Computed values

Formula; Space group; Functional; Remark; Result
Br2 O6 Sr1; P21, No. 4; r2SCAN; -; magnetic moment 0.00 μB per formula unit
As1 Ca1 K1; P4/nmm, No. 129; HSEsol; -; total spin moment 0.00 μB per formula unit
Ge2 Ru3; Pnma, No. 62; r2SCAN; -; total spin moment 1.73 μB per formula unit
CaNi2O5; Pmmn; r2SCAN+rVV10; other calculations of this phase find no net moment; total spin moment per formula unit 2.08 μB
La1 Mn1 O3; Pnma, No. 62; PBE; -; total magnetic moment 4.0 μB per formula unit
S1 Si1 Zr1; P4/nmm, No. 129; r2SCAN+rVV10; -; net magnetisation per formula unit 0.00 μB
Na2 O3 Pt1; C2/m, No. 12; r2SCAN; -; total magnetic moment 0.00 μB per formula unit
Mg3 Sc4 Se8; C2/m, No. 12; r2SCAN; -; total spin moment per formula unit 0.00 μB